Compound; Symmetry; Theory; Remark; Result
Hg5SeTe4; I-4m2; Stillinger-Weber (force field); -; "volume of the unit cell 650.8 Å³; number of formula units Z 2"
SbAlPAs; P3m1; MACE-MPA-0 (machine-learned potential); doubtful: it relaxed to a cell whose proportions differ from the given one's by over 8%; "volume of the unit cell (Z = 1) 120.5 Å³; volume per atom 30.13 Å³"
Ca2Cu3; P-3m1; MS1; -; "volume of the unit cell 119.1 Å³; number of formula units Z 1; volume per atom 23.83 Å³"
Ga3TcN4; Pmn21; r2SCAN meta-GGA; -; "volume of the unit cell 190.4 Å³; number of formula units Z 2"
In2TiOBr4; P4mm; r2SCAN+rVV10; -; "volume of the unit cell 223.9 Å³; number of atoms in the cell 8"
Pd2GeSe6; C2/m; r2SCAN+D3(BJ); -; "volume of the unit cell 374.1 Å³; number of atoms in the cell 18"
RbTiF5; P2_1; r2SCAN+U; -; volume of the unit cell (14 atoms) 222.2 Å³
perovskite-type LaRh3B; -; DFT (PBE); -; "volume of the unit cell 78.35 Å³; number of atoms in the cell 5"
Lu6Ge4O17; P2/c; r2SCAN meta-GGA; -; "volume of the unit cell 732.2 Å³; number of atoms in the cell 54"
Nb2PtAu; P4/mmm; DFT (PBEsol); -; "volume of the unit cell 65.38 Å³; number of formula units Z 1"
RuNiCuAl3; Amm2; AM05; -; volume of the unit cell (Z = 2) 151.2 Å³
Ta4NiAl11; C222; MACE-MPA-0 (machine-learned potential); -; volume of the unit cell (32 atoms) 486.9 Å³
ZnSnO2; P4mm; MACE-MPA-0+D3(BJ) (machine-learned potential); -; volume of the unit cell (Z = 1) 66.01 Å³
Ti6Al2O; Fm-3m; MACE-MPA-0 (machine-learned potential); -; "volume of the unit cell 549.0 Å³; number of atoms in the cell 36; volume per atom 15.25 Å³"
Ba2HfMoO6; P4/mmm; r2SCAN meta-GGA; -; "volume of the unit cell 140.0 Å³; number of formula units Z 1"
NiPtSi2; Pmc2_1; r2SCAN meta-GGA; -; "volume of the unit cell 107.7 Å³; number of formula units Z 2"
In2PSb; P3m1; DFT (PBE); -; "volume of the unit cell (4 atoms) 125.1 Å³; volume per atom 31.26 Å³"
Y3Au2; P4/mbm; r2SCAN meta-GGA; -; "volume of the unit cell 252.7 Å³; number of atoms in the cell 10; volume per atom 25.27 Å³"
Cs2PtTe2; C2/m; PET-OMAD-S (machine-learned potential); -; "volume of the unit cell 369.5 Å³; number of formula units Z 2"
HfZr4N5; Immm; r2SCAN meta-GGA; -; "volume of the unit cell 239.1 Å³; number of formula units Z 2"
CaRu2O5; P2_1/c; r2SCAN meta-GGA; -; "volume of the unit cell 696.3 Å³; number of atoms in the cell 64"
MgO2 (magnesium peroxide); Pnnm; HSE06 hybrid DFT; -; "volume of the unit cell (6 atoms) 57.41 Å³; volume per atom 9.568 Å³"
Y3AlC; Pm-3m; DFT (PBEsol); -; "volume of the unit cell 113.2 Å³; number of formula units Z 1; volume per atom 22.64 Å³"
Mg; Im-3m; PET-MAD-S 1.6 (machine-learned potential); -; "volume of the unit cell 44.98 Å³; number of atoms in the cell 2; volume per atom 22.49 Å³"